First-principles data

PtTe2Br (C2/m, #12) was studied in r²SCAN+rVV10, where its unscreened plasma energy of free electrons equals 4.02 eV, its least unscreened plasma energy over polarisations equals 3.51 eV, its lowest plasmon equals 19.26 eV, its sunlight absorbed by an opaque piece equals 49 %, its daylight through a 10 nm film equals 20 % and its width of hyperbolic range equals 0.00 eV.
FeCoP (P-62m) was studied in r2SCAN, where its unscreened plasma energy of free electrons equals 1.80 eV, its least unscreened plasma energy over polarisations equals 1.43 eV, its lowest plasmon equals 23.84 eV, its plasmonic quality −ε1/ε2 at 633 nm equals 0.01, its sunlight absorbed by an opaque piece equals 44 % and its daylight through a 10 nm film equals 21 %.
Within r2SCAN, intermetallic MgCu2 (P6_3/mmc, #194) is found to have a unscreened plasma energy of free electrons of 7.09 eV, a least unscreened plasma energy over polarisations of 6.46 eV, a lowest plasmon of 11.01 eV, a plasmonic quality −ε1/ε2 at 633 nm of 1.9, a sunlight absorbed by an opaque piece of 17 % and a daylight through a 10 nm film of 36 %.
Within r2SCAN, Ta3SiC2 (P6_3/mmc, #194) is found to have a unscreened plasma energy of free electrons of 4.97 eV, a least unscreened plasma energy over polarisations of 4.67 eV, a lowest plasmon of 22.55 eV, a plasmonic quality −ε1/ε2 at 633 nm of 0.17, a sunlight absorbed by an opaque piece of 36 % and a daylight through a 10 nm film of 22 %.